First-principles data

rubidium arsenide RbAs in P2₁2₁2₁; r2SCAN; density 3.81 g/cm³; energy above competing phases -18 meV/atom; cohesive energy 2.38 eV/atom
lutetium hafnium oxide Lu₂Hf₂O₇ in Ama2; r2SCAN; density 9.87 g/cm³; energy above competing phases 55 meV/atom; cohesive energy 7.54 eV/atom [experiment: Lu2Hf2O7 (disordered fluorite, Fm-3m): density 9.4 g/cm³ (approximate value)]
inverse Heusler Mn2RhGa in F-43m; r2SCAN; density 8.43 g/cm³; cohesive energy 4.11 eV/atom; states at Fermi level 0.55 per eV per atom
barium lead bismuth antimonide BaPbBiSb in Pmmm; optB86b-vdW; density 8.66 g/cm³; energy above competing phases 58 meV/atom; states at Fermi level 0.62 per eV per atom